Simulation summary

1. hcp Mn, at 10 GPa, starting from hcp: MEAM (force field) enthalpy difference with respect to the P63/mmc structure -6.89 meV per atom